First-principles data

* Ba4Zr3TiO12 (P4/mmm, #123), positive charge carriers (holes): r2SCAN with spin–orbit coupling maximum power factor per unit relaxation time (PF/τ) at room temperature 20 ×10¹⁰ W/(m K² s), maximum power factor per unit relaxation time (PF/τ) at 600 K 36 ×10¹⁰ W/(m K² s), maximum power factor per unit relaxation time (PF/τ) at 900 K 50 ×10¹⁰ W/(m K² s)
* K2PdBr4 (P4/mmm, #123), mobile electrons: HSE06 with spin–orbit coupling maximum power factor per unit relaxation time (PF/τ) at room temperature 7.1 ×10¹⁰ W/(m K² s), maximum power factor per unit relaxation time (PF/τ) at 600 K 20 ×10¹⁰ W/(m K² s), maximum power factor per unit relaxation time (PF/τ) at 900 K 30 ×10¹⁰ W/(m K² s)
* BiScS3 (R3c), holes: r2SCAN with spin–orbit coupling (remark: The undoped crystal's own electrons and holes change the coefficient by 10 μV/K or more up to 10¹⁸ per cm³ at 900 K, and the second set's often at heavier doping and lower temperature too. Those values hang on the gap, and on giving electrons and holes the same relaxation time. r2SCAN usually makes a gap too narrow. HSE06 gives these bands a gap of 1.61 eV) maximum power factor per unit relaxation time (PF/τ) at room temperature 14 ×10¹⁰ W/(m K² s), maximum power factor per unit relaxation time (PF/τ) at 600 K 28 ×10¹⁰ W/(m K² s), maximum power factor per unit relaxation time (PF/τ) at 900 K 42 ×10¹⁰ W/(m K² s)
* BaMgSiS4 (P21/m, #11), positive charge carriers (holes): HSE06 with spin–orbit coupling maximum power factor per unit relaxation time (PF/τ) at room temperature 13 ×10¹⁰ W/(m K² s), maximum power factor per unit relaxation time (PF/τ) at 600 K 23 ×10¹⁰ W/(m K² s), maximum power factor per unit relaxation time (PF/τ) at 900 K 29 ×10¹⁰ W/(m K² s)
* NaGaO2 (Pna21), holes: r2SCAN with spin–orbit coupling maximum power factor per unit relaxation time (PF/τ) at room temperature 13 ×10¹⁰ W/(m K² s), maximum power factor per unit relaxation time (PF/τ) at 600 K 16 ×10¹⁰ W/(m K² s), maximum power factor per unit relaxation time (PF/τ) at 900 K 15 ×10¹⁰ W/(m K² s)
* YF3 (P-3c1, #165), positive charge carriers (holes): HSE06 with spin–orbit coupling maximum power factor per unit relaxation time (PF/τ) at room temperature 6.8 ×10¹⁰ W/(m K² s), maximum power factor per unit relaxation time (PF/τ) at 600 K 14 ×10¹⁰ W/(m K² s), maximum power factor per unit relaxation time (PF/τ) at 900 K 15 ×10¹⁰ W/(m K² s)
* Ba4BiInO8 (Cmmm, #65), mobile electrons: r2SCAN with spin–orbit coupling maximum power factor per unit relaxation time (PF/τ) at room temperature 3.0 ×10¹⁰ W/(m K² s), maximum power factor per unit relaxation time (PF/τ) at 600 K 8.0 ×10¹⁰ W/(m K² s), maximum power factor per unit relaxation time (PF/τ) at 900 K 14 ×10¹⁰ W/(m K² s)
* MgCrO4 (Cmcm, #63), mobile electrons: r2SCAN with spin–orbit coupling maximum power factor per unit relaxation time (PF/τ) at room temperature 12 ×10¹⁰ W/(m K² s), maximum power factor per unit relaxation time (PF/τ) at 600 K 26 ×10¹⁰ W/(m K² s), maximum power factor per unit relaxation time (PF/τ) at 900 K 31 ×10¹⁰ W/(m K² s)
* Ag2ZnSiTe4 (I-4, #82), mobile electrons: HSE06 with spin–orbit coupling largest ratio of power factor to scattering time at room temperature with a thermopower of at least 100 μV/K in magnitude 5.4 ×10¹⁰ W/(m K² s)
* AgCdAlTe3 (Cm, #8), positive charge carriers (holes): r2SCAN with spin–orbit coupling (remark: The undoped crystal's own electrons and holes change the coefficient by 10 μV/K or more up to 10¹⁸ per cm³ at 900 K, and the second set's often at heavier doping and lower temperature too. Those values hang on the gap, and on giving electrons and holes the same relaxation time. r2SCAN usually makes a gap too narrow. HSE06 gives these bands a gap of 1.22 eV) maximum power factor per unit relaxation time (PF/τ) at room temperature 9.8 ×10¹⁰ W/(m K² s), maximum power factor per unit relaxation time (PF/τ) at 600 K 20 ×10¹⁰ W/(m K² s), maximum power factor per unit relaxation time (PF/τ) at 900 K 29 ×10¹⁰ W/(m K² s)
* SrCuTeF (P4/nmm), electrons: r2SCAN with spin–orbit coupling largest ratio of power factor to scattering time at room temperature with a thermopower of at least 100 μV/K in magnitude 3.3 ×10¹⁰ W/(m K² s), largest ratio of power factor to scattering time at 600 K with a thermopower of at least 100 μV/K in magnitude 9.1 ×10¹⁰ W/(m K² s), largest ratio of power factor to scattering time at 900 K with a thermopower of at least 100 μV/K in magnitude 38 ×10¹⁰ W/(m K² s)
* BiScSe3 (R3m, #160), positive charge carriers (holes): HSE06 with spin–orbit coupling maximum power factor per unit relaxation time (PF/τ) at room temperature 3.1 ×10¹⁰ W/(m K² s), maximum power factor per unit relaxation time (PF/τ) at 600 K 11 ×10¹⁰ W/(m K² s), maximum power factor per unit relaxation time (PF/τ) at 900 K 21 ×10¹⁰ W/(m K² s)